First-principles data

ZnCdSe2 (space group P3m1, no. 156) was studied in PET-OMAD-S (machine-learned potential), where its unit-cell volume equals 100.8 Å³, its number of atoms in the cell equals 4 and its volume per atom equals 25.19 Å³.
NiCaBa (space group P2_1/m, no. 11) was studied in PET-OMat-S (machine-learned potential), where its unit-cell volume equals 210.5 Å³ and its number of formula units Z equals 2.
GaAlMn2LaGe (space group P4mm, no. 99) was studied in HSE06 (remark: doubtful: it relaxed to a cell whose proportions differ from the given one's by over 8%), where its unit-cell volume (6 atoms) equals 129.3 Å³.
Within GGA-PBEsol, Ga6NP3As2 (space group Pm, no. 6) is found to have a unit-cell volume of 230.5 Å³ and a number of formula units Z of 1.
ScRhPd6 (space group Fm-3m) was studied in GGA-PBE, where its unit-cell volume equals 495.0 Å³, its number of atoms in the cell equals 32 and its volume per atom equals 15.47 Å³.
Within r²SCAN, BaMoO4 (space group I41/amd) is found to have a unit-cell volume (24 atoms) of 459.1 Å³.
ZrSi2C3 (space group Imm2, no. 44) was studied in GGA-PBEsol, where its unit-cell volume (Z = 2) equals 144.6 Å³.
Within MACE-MPA-0+D3(BJ) (machine-learned potential), Hf2SrBaO6 (space group Fm-3m, no. 225) is found to have a unit-cell volume of 572.5 Å³ and a number of formula units Z of 4.